DFT results

Compound; Space group; Theory; Result
LiGePO5; Pnma; DFT (LDA); unit cell volume (Z = 4) 307.0 Å³
Ca3SiO5; P4/nmm; DFT-r2SCAN; "unit cell volume (18 atoms) 245.9 Å³; volume per atom 13.66 Å³"
Ba4Ge3S9Cl2; P63; AM05; "unit cell volume (Z = 2) 1021 Å³; volume per atom 28.37 Å³"
MoCrO6; Imm2; r2SCAN+U; "unit cell volume 247.8 Å³; number of formula units Z 2"
GeC4Si3; P3m1; DFT-PBE; "unit cell volume 89.39 Å³; number of atoms in the cell 8"
ordered PbSe0.5Te0.5; Pm; PET-MAD-S 1.6 (machine-learned potential); "unit cell volume 389.0 Å³; number of atoms in the cell 12; volume per atom 32.42 Å³"
Al2Nb3C; P4_132; DFT-r2SCAN; unit cell volume (24 atoms) 357.1 Å³
PbSi4C5; I-4; DFT-PBEsol; "unit cell volume (20 atoms) 230.7 Å³; volume per atom 11.53 Å³"
PtIr5Rh2; C222; DFT-PBEsol; unit cell volume (Z = 2) 224.1 Å³
NiPdCoFe3; Pm; DFT-PBEsol; "unit cell volume (6 atoms) 69.55 Å³; volume per atom 11.59 Å³"
Ti2LaBaO6; P4/mmm; SevenNet-0 (machine-learned potential); "unit cell volume 127.8 Å³; number of formula units Z 1"
Cu2Mn3As3O12; C2/c; r2SCAN+U; "unit cell volume (80 atoms) 1016 Å³; volume per atom 12.70 Å³"
Rb3Cs3Cl3I2Br; Cmm2; DFT-PBEsol; "unit cell volume 870.8 Å³; number of atoms in the cell 24"
zinc-blende ZnSe; F-43m; DFT-PBE; "unit cell volume 188.7 Å³; number of formula units Z 4; volume per atom 23.59 Å³"
VInO4-V; -; r2SCAN+SOC; unit cell volume (Z = 2) 131.7 Å³
SnPbTeSe; R3m; r2SCAN+rVV10; unit cell volume (hexagonal axes, Z = 3) 365.4 Å³